Calculations on InSiS3 (P-31m) with r²SCAN's bands fitted to HSE06's (with spin-orbit coupling) yield a band gap of the bands used, in HSE06 with spin-orbit coupling of 2.23 eV. Calculations on Sc4C3 (I-43d) (temperature: 300, bands: hse06, carriers: electrons, doping: 19) with r²SCAN's bands fitted to HSE06's (with spin-orbit coupling) yield a band gap of the bands used, in HSE06 with spin-orbit coupling of 0.97 eV. With r²SCAN's bands fitted to HSE06's (with spin-orbit coupling), we obtain for CsCuO2 (Cmcm) (temperature: 600, bands: hse06, carriers: holes, doping: 19) a band gap of the bands used, in HSE06 with spin-orbit coupling of 2.98 eV. Calculations on As2Te3 (Pnn2) (temperature: 300, bands: hse06, carriers: holes, doping: 19) with r²SCAN's bands fitted to HSE06's (with spin-orbit coupling) yield a band gap of the bands used, in HSE06 with spin-orbit coupling of 0.90 eV.